Calculated properties

formula, symmetry, method, result
AsCNTi₃, P3̄m1, DFT-r2SCAN, unscreened free-carrier plasma energy ħω_p 3.01 eV; lowest unscreened intraband plasma energy over electric-field directions 2.65 eV; lowest-energy plasmon 17.37 eV; plasmonic figure of merit −ε′/ε″ at 633 nm 0.23; solar absorptance α_s (opaque) 40 %; visible transmittance T_vis at a film thickness of 10 nm 27 %
Mg₂RhSc, Cmcm, DFT-r2SCAN, unscreened free-carrier plasma energy ħω_p 4.21 eV; lowest unscreened intraband plasma energy over electric-field directions 4.03 eV; lowest-energy plasmon 11.16 eV; plasmonic figure of merit −ε′/ε″ at 633 nm 0.30; solar absorptance α_s (opaque) 39 %; visible transmittance T_vis at a film thickness of 10 nm 32 %
NbW₂, P3̄m1, DFT-r2SCAN, unscreened free-carrier plasma energy ħω_p 7.53 eV; lowest unscreened intraband plasma energy over electric-field directions 7.46 eV; lowest-energy plasmon 14.99 eV; plasmonic figure of merit −ε′/ε″ at 633 nm 0.17; solar absorptance α_s (opaque) 35 %; visible transmittance T_vis at a film thickness of 10 nm 20 %
Au₄RuSc₅, P4/mmm, DFT-r2SCAN, unscreened free-carrier plasma energy ħω_p 5.18 eV; lowest unscreened intraband plasma energy over electric-field directions 5.12 eV; lowest-energy plasmon 12.13 eV; plasmonic figure of merit −ε′/ε″ at 633 nm 0.16; solar absorptance α_s (opaque) 42 %; visible transmittance T_vis at a film thickness of 10 nm 45 %
cubic inverse perovskite Ba₃NSn, -, r2SCAN+rVV10, "unscreened free-carrier plasma energy ħω_p 2.90 eV; lowest-energy plasmon 1.13 eV; extent of the optically clear region above the plasmon energy 0.00 eV; solar absorptance α_s (opaque) 65 %; visible transmittance T_vis at a film thickness of 10 nm 50 %; mean ε2 over 800–2500 nm (interband only, no Drude term) 3.5"
InMg₁₄Sn, P4/mmm, DFT-r2SCAN, unscreened free-carrier plasma energy ħω_p 6.78 eV; lowest-energy plasmon 11.40 eV; plasmonic figure of merit −ε′/ε″ at 633 nm 1.9; solar absorptance α_s (opaque) 14 %; visible transmittance T_vis at a film thickness of 10 nm 20 %; bandwidth of hyperbolic dispersion 0.00 eV
CuLa₆Se₅, C2/m, r2SCAN+rVV10, unscreened free-carrier plasma energy ħω_p 2.13 eV; lowest unscreened intraband plasma energy over electric-field directions 1.91 eV; lowest-energy plasmon 11.53 eV; plasmonic figure of merit −ε′/ε″ at 633 nm 0.60; solar absorptance α_s (opaque) 51 %; visible transmittance T_vis at a film thickness of 10 nm 75 %
AlLa₆Si₂, Immm, DFT-r2SCAN, unscreened free-carrier plasma energy ħω_p 1.56 eV; lowest unscreened intraband plasma energy over electric-field directions 1.26 eV; lowest-energy plasmon 12.10 eV; plasmonic figure of merit −ε′/ε″ at 633 nm 0.11; solar absorptance α_s (opaque) 41 %; visible transmittance T_vis at a film thickness of 10 nm 23 %
YTiGe, P4/nmm, DFT-r2SCAN, unscreened free-carrier plasma energy ħω_p 2.79 eV; lowest unscreened intraband plasma energy over electric-field directions 1.72 eV; lowest-energy plasmon 15.46 eV; solar absorptance α_s (opaque) 53 %; visible transmittance T_vis at a film thickness of 10 nm 26 %; bandwidth of hyperbolic dispersion 0.00 eV
MgNb₂Ni₉, P4/mmm, DFT-r2SCAN, unscreened free-carrier plasma energy ħω_p 2.12 eV; lowest unscreened intraband plasma energy over electric-field directions 1.66 eV; lowest-energy plasmon 15.08 eV; solar absorptance α_s (opaque) 36 %; visible transmittance T_vis at a film thickness of 10 nm 10 %; bandwidth of hyperbolic dispersion 0.00 eV
HfNi₄Sc₂Si₄, Immm, DFT-r2SCAN, unscreened free-carrier plasma energy ħω_p 2.85 eV; lowest unscreened intraband plasma energy over electric-field directions 2.29 eV; lowest-energy plasmon 18.11 eV; solar absorptance α_s (opaque) 48 %; visible transmittance T_vis at a film thickness of 10 nm 24 %; bandwidth of hyperbolic dispersion 0.00 eV
Hf₃MgPd₁₂, P4/mmm, DFT-r2SCAN, unscreened free-carrier plasma energy ħω_p 3.54 eV; lowest unscreened intraband plasma energy over electric-field directions 2.86 eV; lowest-energy plasmon 9.52 eV; solar absorptance α_s (opaque) 46 %; visible transmittance T_vis at a film thickness of 10 nm 10 %; bandwidth of hyperbolic dispersion 0.00 eV